Task: estimate the PET-OMAD-S (machine-learned potential) result for the gallium scandium aluminum nitride GaSc2Al3N6 [P3m1].
Answer: unit cell volume (Z = 1) 113.2 Å³ and volume per atom 9.429 Å³

Task: estimate the r2SCAN result for MgZn3S2Se2 [R3m].
Answer: cell volume V (hexagonal axes, 24 atoms) 526.4 Å³ and volume per atom 21.93 Å³